Calculated properties

Ti₄P₃/6H-SiC(0001) / DFT-r2SCAN / areal energy density of the interface 2.01 J/m2
V₃B₂/ZnTe(001) / DFT-r2SCAN / areal energy density of the interface 2.02 J/m2